Within HSE06 with spin–orbit coupling, electrons in Cu2HfSeS2 [C2/m] is found to have a peak thermoelectric power factor per relaxation time at room temperature for a thermopower magnitude of 100 μV/K or more of 6.0 ×10¹⁰ W/(m K² s).
Within HSE06 with spin–orbit coupling, holes in RbMgBO3 [P2_13] (remark: The holes are so heavy that they may hop rather than move in bands, which the calculation assumes) is found to have a peak τ-scaled power factor σS²/τ at room temperature of 17 ×10¹⁰ W/(m K² s), a peak τ-scaled power factor σS²/τ at 600 K of 16 ×10¹⁰ W/(m K² s) and a peak τ-scaled power factor σS²/τ at 900 K of 15 ×10¹⁰ W/(m K² s).
Within r²SCAN with spin–orbit coupling, conduction electrons in CsAuS [Cmcm] is found to have a peak thermoelectric power factor per relaxation time at room temperature for a thermopower magnitude of 100 μV/K or more of 4.2 ×10¹⁰ W/(m K² s) and a peak thermoelectric power factor per relaxation time at 600 K for a thermopower magnitude of 100 μV/K or more of 12 ×10¹⁰ W/(m K² s).
Holes in Ag2SnTeSe2 [Cmc21] was studied in r²SCAN with spin–orbit coupling (remark: The undoped crystal's own electrons and holes change the coefficient by 10 μV/K or more up to 10¹⁸ per cm³ at 300 K, up to 10¹⁹ at 600 K and up to 10²⁰ at 900 K, and the second set's often at heavier doping and lower temperature too. Those values, of which some even have their sign reversed, hang on the gap, and on giving electrons and holes the same relaxation time. r2SCAN usually makes a gap too narrow. HSE06 gives these bands a gap of 0.63 eV), where its peak τ-scaled power factor σS²/τ at room temperature equals 6.7 ×10¹⁰ W/(m K² s), its peak τ-scaled power factor σS²/τ at 600 K equals 20 ×10¹⁰ W/(m K² s) and its peak τ-scaled power factor σS²/τ at 900 K equals 33 ×10¹⁰ W/(m K² s).